the HoCuIn(21-31) surface in P-62m, #189 was studied in DFT-r2SCAN, where its surface energy equals 1.34 J/m².